Simulation summary

With r2SCAN+rVV10, we obtain for U2RuSb4 (uranium ruthenium antimonide) (P-4m2, No. 115) a magnetic moment per formula unit of 0.00 μB. Calculations on GeSi15C16 (Pmm2, No. 25) with r2SCAN+rVV10 yield a magnetic moment per formula unit of 0.00 μB. With r2SCAN+rVV10, we obtain for Er3As2Te (P-3m1, No. 164) (remark: 4f moments left out) a magnetic moment per formula unit of 0.00 μB. With r2SCAN+rVV10, we obtain for Ni2Cu2Zn3Ge (nickel copper zinc germanide) (P4/mmm, No. 123) a magnetic moment per formula unit of 0.00 μB. With DFT (PBEsol), we obtain for the Pu-Rh-Al compound PuRhAl (P-62m, No. 189) (remark: not the ground state) a magnetic moment per formula unit of 5.05 μB. With DFT (LDA), we obtain for HfZrMoO6 (hafnium zirconium molybdenum oxide) (Cm, No. 8) (remark: another spin order may be lower) a magnetic moment per formula unit of 1.91 μB. With DFT (r2SCAN), we obtain for MnNi15Al4 (P4/mmm) a magnetic moment per formula unit of 9.11 μB. With r2SCAN+U, we obtain for NiPtGeO6 (P-31c, No. 163) a magnetic moment per formula unit of 4.00 μB. With DFT (r2SCAN), we obtain for KLi2BO3 (Pnma) a magnetic moment per formula unit of 0.00 μB. With DFT (r2SCAN), we obtain for the Co-Ir compound CoIr2 (P63/mmc, No. 194) a magnetic moment per formula unit of 0.00 μB. With SCAN, we obtain for the Pd-Ni compound PdNi3 (P4/mmm, No. 123) a magnetic moment per formula unit of 2.48 μB. Calculations on MgZr2Ta3C6 (magnesium zirconium tantalum carbide) (C2/m, No. 12) with DFT (r2SCAN) yield a magnetic moment per formula unit of 0.00 μB. With DFT (r2SCAN), we obtain for the Li-Pr-Rh compound LiPr3Rh3 (Cmcm, No. 63) (remark: 4f moments left out) a magnetic moment per formula unit of 0.00 μB. Calculations on C6H12K2MnN8O16 (P-1, No. 2) with r2SCAN+U+rVV10 yield a magnetic moment per formula unit of 5.00 μB. With r2SCAN+rVV10, we obtain for C28H32Br2CuN8O2 (P-1, No. 2) a magnetic moment per formula unit of 1.00 μB. Calculations on Sc6Co2Al (Immm) with DFT (r2SCAN) (remark: the magnetic order is undecided) yield a magnetic moment per formula unit of 0.00 μB.